Simulation summary

Within DFT (r2SCAN), Pd8PtAu3 in P-1 is found to have an E_above_hull of 19 meV/atom, a cohesion energy of 4.11 eV per atom, a density of states at the Fermi level of 1.14 per eV per atom, a γ_bare of 32.3 mJ/(mol K²), a calculated density of 14.53 g/cm3 and an E_form (SOC) of -0.057 eV per atom. tetragonal LiRh₂Be₂ in #127 was studied in DFT (r2SCAN), where its E_above_hull equals 0.0 meV/atom, its cohesion energy equals 4.53 eV per atom, its density of states at the Fermi level equals 0.30 per eV per atom, its γ_bare equals 3.50 mJ/(mol K²) and its calculated density equals 7.12 g/cm3. Within DFT (r2SCAN), orthorhombic ScMn₆Al₆ in #44 is found to have an E_above_hull of 51 meV/atom, a cohesion energy of 3.75 eV per atom, a density of states at the Fermi level of 0.46 per eV per atom, a γ_bare of 14.0 mJ/(mol K²) and a calculated density of 4.54 g/cm3. triclinic PdClF₃ in #1 was studied in r2SCAN+rVV10, where its E_above_hull equals 83 meV/atom, its cohesion energy equals 2.84 eV per atom, its density of states at the Fermi level equals 0.27 per eV per atom, its γ_bare equals 3.15 mJ/(mol K²) and its calculated density equals 3.79 g/cm3. Mn2Pt9In in P4/mmm was studied in DFT (r2SCAN), where its E_above_hull equals 4 meV/atom, its cohesion energy equals 5.48 eV per atom, its density of states at the Fermi level equals 0.78 per eV per atom, its γ_bare equals 22.1 mJ/(mol K²), its calculated density equals 17.84 g/cm3 and its E_form (SOC) equals -0.456 eV per atom. orthorhombic Co₂C (dicobalt carbide) in #58 was studied in DFT (r2SCAN), where its E_above_hull equals 251 meV/atom, its cohesion energy equals 5.44 eV per atom, its density of states at the Fermi level equals 0.46 per eV per atom, its γ_bare equals 3.27 mJ/(mol K²) and its calculated density equals 7.98 g/cm3. In experiments on it, the density is 7.651 g/cm³ (X-ray). Within DFT (r2SCAN), Sr2CuIn3 in Cm is found to have an E_above_hull of 50 meV/atom, a cohesion energy of 2.90 eV per atom, a density of states at the Fermi level of 0.60 per eV per atom, a γ_bare of 8.46 mJ/(mol K²) and a calculated density of 5.88 g/cm3. orthorhombic Sm₂Co₃Ga₉ in #63 was studied in DFT (r2SCAN), where its E_above_hull equals 8 meV/atom, its density of states at the Fermi level equals 0.38 per eV per atom, its γ_bare equals 12.6 mJ/(mol K²) and its calculated density equals 8.33 g/cm3. Within DFT (r2SCAN), Ca2MgRh2In3 in Cm is found to have an E_above_hull of 12 meV/atom, a cohesion energy of 3.58 eV per atom, a density of states at the Fermi level of 0.45 per eV per atom, a γ_bare of 8.48 mJ/(mol K²) and a calculated density of 6.13 g/cm3. Within DFT (r2SCAN), trigonal CaYCu₂Si₂ in #164 is found to have an E_above_hull of 0.0 meV/atom, a cohesion energy of 4.48 eV per atom, a density of states at the Fermi level of 0.25 per eV per atom, a γ_bare of 3.60 mJ/(mol K²) and a calculated density of 4.46 g/cm3. Within DFT (r2SCAN), tetragonal NbPd in #123 is found to have an E_above_hull of 36 meV/atom, a cohesion energy of 5.57 eV per atom, a density of states at the Fermi level of 0.79 per eV per atom, a γ_bare of 3.74 mJ/(mol K²) and a calculated density of 10.28 g/cm3. trigonal La₄Mn₂As₅ in #164 was studied in r2SCAN+rVV10, where its E_above_hull equals 0.0 meV/atom, its cohesion energy equals 5.01 eV per atom, its density of states at the Fermi level equals 0.30 per eV per atom, its γ_bare equals 7.8 mJ/(mol K²) and its calculated density equals 6.03 g/cm3. Within DFT (r2SCAN), monoclinic La₆MgCo₂ in #12 is found to have an E_above_hull of 66 meV/atom, a cohesion energy of 3.87 eV per atom, a density of states at the Fermi level of 0.83 per eV per atom, a γ_bare of 17.55 mJ/(mol K²) and a calculated density of 6.20 g/cm3. orthorhombic Sc₂Ir₅Sb in #55 was studied in DFT (r2SCAN), where its E_above_hull equals 0.0 meV/atom, its cohesion energy equals 6.53 eV per atom, its density of states at the Fermi level equals 0.45 per eV per atom, its γ_bare equals 8.48 mJ/(mol K²), its calculated density equals 15.45 g/cm3 and its E_form (SOC) equals -0.722 eV per atom. Within DFT (r2SCAN), hexagonal ZrTi₆Bi₆ in #191 is found to have an E_above_hull of 0.0 meV/atom, a cohesion energy of 3.95 eV per atom, a density of states at the Fermi level of 0.46 per eV per atom, a γ_bare of 14.0 mJ/(mol K²), a calculated density of 9.65 g/cm3 and an E_form (SOC) of -0.257 eV per atom. Within DFT (r2SCAN), hexagonal ScTa₆Sn₆ in #191 is found to have an E_above_hull of 0.0 meV/atom, a cohesion energy of 5.67 eV per atom, a density of states at the Fermi level of 0.16 per eV per atom, a γ_bare of 4.9 mJ/(mol K²), a calculated density of 11.25 g/cm3 and an E_form (SOC) of -0.186 eV per atom.